When Hf3SnS8 (P2/m) is calculated with rVV10, the electron effective mass m* is 0.43 m_0.
When monoclinic HfBaAsPO$_{8}$ (Cm) ((100) biaxial strain, ε = +2.4%) is calculated with r2SCAN, the electron effective mass m* is 0.71 m_0.
When trigonal W$_{2}$HfSe$_{8}$ (P-3m1) is calculated with HSEsol, the electron effective mass m* is 0.56 m_0.
We ran r2SCAN+rVV10 on monoclinic Cd$_{6}$Sr$_{11}$Sb$_{12}$ (C2/m) and found that its electron effective mass m* is 0.50 m_0.